{"formula": "Y6O5F8", "sg": "C222", "xc": "r2SCAN", "conduction-band effective mass [m_e]": 1.30}
{"formula": "Cs3RuF7", "sg": "P4/mbm", "xc": "r2SCAN", "conduction-band effective mass [m_e]": 24.00}
{"formula": "BaTlO6I", "sg": "P312", "xc": "HSE06", "conduction-band effective mass [m_e]": 0.46}
{"formula": "Cs2PoO3", "sg": "P321", "xc": "r2SCAN+rVV10", "conduction-band effective mass [m_e]": 1.40}
{"formula": "CrSCl", "sg": "Pmmn", "xc": "r2SCAN+rVV10", "conduction-band effective mass [m_e]": 0.57}
{"formula": "Zn3AsCl3", "sg": "Pm", "xc": "optB88-vdW", "conduction-band effective mass [m_e]": 0.21}
{"formula": "NaAlSe2", "sg": "C2/m", "xc": "r2SCAN", "conduction-band effective mass [m_e]": 0.30}
{"formula": "CsKRb2Ag4Te4", "sg": "I4mm", "xc": "r2SCAN", "conduction-band effective mass [m_e]": 0.19}
{"formula": "LiS", "sg": "I4/mmm", "xc": "PBEsol", "conduction-band effective mass [m_e]": 0.56}
{"formula": "KVCl6", "sg": "F-43m", "case": "+1% [111] uniaxial strain", "xc": "HSE06", "remark": "doubtful", "conduction-band effective mass [m_e]": 2.26}
{"formula": "Rb4YbI6", "sg": "R-3c", "xc": "r2SCAN+rVV10", "conduction-band effective mass [m_e]": 0.33}
{"formula": "Ac2GeAt2", "sg": "R-3m", "xc": "r2SCAN+rVV10", "conduction-band effective mass [m_e]": 0.47}